| Compound | Space group | Functional | Remark | Result |
|---|---|---|---|---|
| SnNi3Ca2 | No. 166 | r2SCAN | metallic, and in good metals electrons carry most of the heat | electron thermal conductivity ke at room temperature (WF law) 26 W/m-K; K/G 2.40; speed of longitudinal sound waves 4.82 km s⁻¹; S-wave velocity VS 2.50 km s⁻¹; mean sound velocity vm 2.80 km s⁻¹; θD 320 K; glass limit of κ_lat 0.81 W/m-K |
| lithium iodate | No. 173 | r2SCAN | - | frequency of the highest polar LO mode 840 cm^-1 |